SnTaS3 (#62) | r²SCAN+rVV10 | ρλ product along the least favorable axis 154 ×10⁻¹⁶ Ω m²
cubic C(110) on a CuAlTe2(110) substrate | r²SCAN+rVV10 | minimum interfacial distance 1.98 Å
YbSiO2(OH)2 (#14) | r²SCAN+rVV10 | average QTAIM charge of Yb 1.67 e | average QTAIM charge of H 0.67 e | average QTAIM charge of Si 3.30 e | average QTAIM charge of O -1.57 e
ScPd8Sb2 (C2/m) | r2SCAN meta-GGA | average QTAIM charge of Sc 1.68 e | average QTAIM charge of Pd -0.35 e | average QTAIM charge of Sb 0.58 e
Sc4CoPd (#15) | r2SCAN meta-GGA | Sc 3d PDOS per atom integrated over occupied states 1.8 | normalized first moment of the occupied Sc 3d projected density of states about E_F -1.66 eV | Co 3d PDOS per atom integrated over occupied states 7.9 | normalized first moment of the occupied Co 3d projected density of states about E_F -2.03 eV | Pd 4d PDOS per atom integrated over occupied states 9.3 | normalized first moment of the occupied Pd 4d projected density of states about E_F -3.78 eV
Mo5Ge3 (#140) | r2SCAN meta-GGA | Im ε_inter at ħω = 3 eV 21 | Im ε_inter at ħω = 5 eV 12
Hf2TiAlN (#123) | r2SCAN meta-GGA | CIE L* 75 | a* -3 | b* -3 | metric chroma C*_ab 4
Ba6MgHf3RuOsO18 (#6) | r2SCAN meta-GGA | average volume per atom 13.9 Å^3/atom
V3Cr3As2 (R32) | r2SCAN meta-GGA | V–Cr nearest-neighbor distance 2.31 Å | Cr–As nearest-neighbor distance 2.58 Å
MgMnTiS4 (#74), for T = 300 K | r2SCAN meta-GGA | median heat-carrier MFP 42 nm | median speed of heat-carrying phonons 3.0 km/s | median lifetime of the phonons responsible for heat conduction 12 ps
Dy2Cu12Ga5 (#166) | r2SCAN meta-GGA (remark: 4f moments left out) | magnetic moment 0.00 Bohr magnetons per atom
SrPd2Al10 (#63) | r2SCAN meta-GGA | unscreened intraband plasma energy 3.75 eV | smallest principal Drude plasma energy ħω_p 2.99 eV | lowest plasmon excitation energy 15.38 eV | plasmonic figure of merit −ε′/ε″ at 633 nm 0.48 | absorptance averaged over the solar spectrum in the opaque limit 29 % | luminous transmittance of a 10 nm thick film 14 %
Rb3Ce2ScSe6 (#12) | r²SCAN+rVV10 | average volume per atom 31.0 Å^3/atom
GaPO3Se (#1) | r2SCAN meta-GGA | maximum thickness-shear electromechanical coupling coefficient k² 6.5 % | maximum e_31,f 0.38 C/m² | largest piezoelectric energy harvesting (PEH) figure of merit 2.5 GPa
AgTeF6 (#163) | r2SCAN meta-GGA | modulus of elasticity in shear 7.4 GPa | elastic modulus 15.9 GPa | Poisson's ratio σ 0.07 | theoretical density 4.02 g cm⁻³ | hydrostatic bulk modulus 4.7 GPa | universal elastic anisotropy (A_U) 3.9
Ca3CuSn3 (#12) | r2SCAN meta-GGA | calculated energy gap including spin-orbit interaction 0.00 eV
CoNi2 (#71) | r2SCAN meta-GGA | average volume per atom 10.6 Å^3/atom
Mg2ScSbO6 (R3), electrons | HSE06+SOC | max. power factor/τ (T = 300 K) 6.2 ×10¹⁰ W/(m K² s) | max. power factor/τ (T = 600 K) 16 ×10¹⁰ W/(m K² s) | max. power factor/τ (T = 900 K) 26 ×10¹⁰ W/(m K² s)
Al2AsP (#122) | r2SCAN meta-GGA (remark: signs depend on the cell's orientation) | SHG coefficient d14 -20.2 pm/V
Ba2SeS (#160) | r²SCAN+rVV10 | density-of-states mass of conduction electrons 1.3 m0 | effective DOS N_c (T = 300 K) 3.7e+19 cm⁻³ | CB1–CB2 separation 1.84 eV | hole mass 0.75 m0 | valence band DOS mass 0.90 m0 | effective density of states in the valence band at 300 K 2.2e+19 cm⁻³
Li2BeH4 (lithium tetrahydridoberyllate) (#14), mobile electrons | r²SCAN+SOC | thermopower at 600 K for a doping level of 1e+18 cm⁻³ -550 μV/K | thermopower at 600 K for a doping level of 1e+19 cm⁻³ -353 μV/K | thermopower at 600 K for a doping level of 1e+20 cm⁻³ -172 μV/K | thermopower at 600 K for a doping level of 1e+21 cm⁻³ -51 μV/K
CuScSe2 (#14) | r2SCAN meta-GGA | energy offset between the first and second valence bands 0.00 eV
C16H8F4N2S2 (#14), O_F center, 4e Wyckoff site, (x, y, z) = (0.17, 0.05, 0.11) | r²SCAN+rVV10 with HSE06 band edges | zero-phonon transition energy for electron capture by the q = 0 defect 1.98 eV | E_rel (e⁻ capture at q = 0) 0.25 eV | mean phonon energy of the q → q − 1 electron-capture transition with q = 0 128 meV | classical barrier height E_b for radiationless electron capture at defect charge 0 2.95 eV | free-to-bound emission peak (radiative electron capture, initial q = 0) 1.73 eV | 300 K emission peak width (FWHM) for capture of a CBM electron by the 0 charge state 0.43 eV
PtGe2 (platinum digermanide) (#58), (110) slab, 8.5 Å slab | PET-OMat-S (machine-learned potential) | surface energy per unit area 0.93 J/m^2